{"formula": "AcLuTe3", "sg": "Cmcm", "xc": "HSE06 hybrid DFT", "unit cell volume (Z = 4) [Å³]": 687.7}
{"formula": "simple cubic Sb", "xc": "MACE-MPA-0 (machine-learned potential)", "unit cell volume (1 atom) [Å³]": 29.97}
{"formula": "Sc₃Sb₂", "sg": "R3̄m, No. 166", "xc": "r2SCAN meta-GGA", "unit cell volume (hexagonal axes, 30 atoms) [Å³]": 776.4, "volume per atom [Å³]": 25.88}
{"formula": "RuGaGe", "sg": "F4̄3m, No. 216", "xc": "PET-OMat-S (machine-learned potential)", "unit cell volume [Å³]": 206.7, "number of formula units Z": 4}
{"formula": "K3Cu3Sb2", "sg": "R-3m", "xc": "r2SCAN meta-GGA", "unit cell volume (hexagonal axes, Z = 3) [Å³]": 675.6}
{"formula": "Ni₃CuZn₂", "sg": "P4/mmm, No. 123", "xc": "r2SCAN meta-GGA", "unit cell volume [Å³]": 67.92, "number of formula units Z": 1}
{"formula": "CaSrHfSnO₆", "sg": "Pmmm, No. 47", "xc": "GGA-PBE", "unit cell volume (10 atoms) [Å³]": 138.6}
{"formula": "NiCo2Sn2", "sg": "P-6m2", "xc": "r2SCAN meta-GGA", "remark": "not the ground state", "unit cell volume [Å³]": 77.50, "number of atoms in the cell": 5}